## cubic GeTe (Fm-3m)
WC results
unit-cell volume (Z = 4): 207.3 Å³

## ScMg₃ (I-43m, #217)
DFT-PBE results
cell volume V: 748.5 Å³
number of formula units Z: 8
volume per atom: 23.39 Å³

## La₄ScSb₅ (I4/mmm, #139)
r2SCAN+rVV10 results
unit cell volume: 662.4 Å³
number of atoms in the cell: 20

## Rb₄Cu₃AuO₈ (Cm, #8)
DFT-PBEsol results
remark: doubtful: it relaxed to a cell whose proportions differ from the given one's by over 8%
volume of the conventional unit cell: 634.3 Å³
number of formula units Z: 2
volume per atom: 19.82 Å³

## Hf₃Ta₅C₆N₃ (P-31m, #162)
DFT-r2SCAN results
volume of the conventional unit cell (Z = 2): 402.2 Å³

## Mg2SeTe (R-3m)
optB88-vdW results
unit cell volume (hexagonal axes): 289.2 Å³
number of atoms in the cell: 12
volume per atom: 24.10 Å³

## Cs₂U₂TiS₆ (C2/m, #12)
r2SCAN+rVV10 results
unit cell volume: 646.8 Å³
number of formula units Z: 2
volume per atom: 29.40 Å³

## Mg₂STe (P3m1, #156)
DFT-r2SCAN results
volume of the unit cell: 222.1 Å³
number of formula units Z: 2
volume per atom: 27.77 Å³

## CuAl2-type AgIn₂
PET-OMAD-S (machine-learned potential) results
volume of the conventional unit cell: 261.0 Å³
number of formula units Z: 4

## Ca₆HfSe₈ (Fm-3m, #225)
DFT-r2SCAN results
cell volume (Z = 4): 1636 Å³

## Ga₃P₂As (I-4m2, #119)
DFT-r2SCAN results
volume of the conventional unit cell (Z = 2): 252.4 Å³
volume per atom: 21.03 Å³

## Ta₂Si₃C₂Ge₃ (R3m, #160)
DFT-PBE results
volume of the conventional unit cell (hexagonal axes): 482.6 Å³
number of formula units Z: 3

## Nb₂C (diniobium carbide) (P-3m1, #164)
revPBE results
cell volume V (Z = 1): 42.83 Å³
volume per atom: 14.28 Å³

## InSe (C2/m)
rVV10 results
unit cell volume (24 atoms): 724.9 Å³

## PbVO₃Cl (Pnma, #62)
BLYP results
remark: it relaxed far from the starting structure
conventional cell volume: 495.4 Å³
number of atoms in the cell: 24
volume per atom: 20.64 Å³

## BeCdGe2P4 (I-4)
DFT-r2SCAN results
unit cell volume: 318.1 Å³
number of atoms in the cell: 16

## Mn₂(SO₃)(OH)₂ (Pnma, #62)
r2SCAN+U results
unit cell volume (Z = 4): 437.6 Å³

## Ba₅Ga₅Sn (P-6m2, #187)
DFT-r2SCAN results
conventional cell volume (Z = 1): 342.5 Å³

## CdZn₃Se₄ (P-43m, #215)
r2SCAN+rVV10 results
volume of the unit cell (8 atoms): 190.6 Å³

## AgGaSe₂ (silver gallium selenide) (Fdd2, #43)
DFT-PBEsol results
unit-cell volume: 777.4 Å³
number of atoms in the cell: 32

## ZrSiO₄ (zirconium silicate) (Cmmm, #65)
revPBE results
volume of the unit cell (12 atoms): 128.3 Å³

## Cu₃Te₂ (R32, #155)
DFT-r2SCAN results
conventional cell volume (hexagonal axes, 15 atoms): 298.5 Å³
volume per atom: 19.90 Å³

## GaAlTe₂ (P-6m2, #187)
optB86b-vdW results
conventional cell volume (8 atoms): 247.0 Å³

## ThAl₂ (Fd-3m, #227)
DFT-r2SCAN results
unit cell volume: 519.1 Å³
number of atoms in the cell: 24
volume per atom: 21.63 Å³